Rh$_3$Si$_2$Th [P6/mmm, no. 191] | r2SCAN+rVV10 | net magnetic moment 0.2 μB per formula unit
hexagonal perovskite Ba$_5$Nb$_4$O$_{15}$ | r²SCAN | net magnetic moment 0.00 μB per formula unit